With r2SCAN meta-GGA, we obtain for TiIr6Rh (Fm-3m) an atomic volume of 14.2 Å³/atom.
Calculations on BaCaAg2Au2 (P-3m1) with r2SCAN meta-GGA yield a real dielectric function ε1(633 nm) of -7.6 and a dielectric loss factor ε″ at 633 nm wavelength of 15.
With r2SCAN+U, we obtain for Sc2AlCrO6 (R3) a Bader partial charge averaged over Sc sites of 2.10 e, a Bader partial charge averaged over Al sites of 2.59 e, a Bader partial charge averaged over Cr sites of 1.86 e and a Bader partial charge averaged over O sites of -1.44 e.
Calculations on BiInO3 (R3c) (at 300 K) with r2SCAN meta-GGA yield a κL ∥ a (within one 100 nm grain) of 2.9 W/m·K, a lattice thermal conductivity κL of an individual 100 nm crystallite along the b axis of 2.9 W/m·K and a c-axis κph within one 100 nm crystallite of 2.7 W/m·K.
Calculations on Pr4O4Se3 (Amm2) with r2SCAN meta-GGA yield a powder d_eff of 26.7 pm/V, a largest second-harmonic generation d coefficient for all-parallel polarisations of 47.7 pm/V and a Miller's ratio of 0.114 pm/V.
With r2SCAN meta-GGA, we obtain for Fe7Al3 (C2/m) a heat of formation of -0.17 eV/atom.
Calculations on NaCa2VF8 (Cmmm) with r2SCAN+U yield a net magnetic moment μ of 0.17 μB/atom.
Calculations on Sr4Cu2O7 (P21/c) (at 300 K) with r2SCAN meta-GGA yield a cubic anharmonicity of the forces at classical thermal amplitudes as a percentage of the harmonic term of 17, a four-phonon percentage of the total scattering rate of heat-carrying phonons of 6 and a percentage of κ_lat carried by phonon coherences of 10.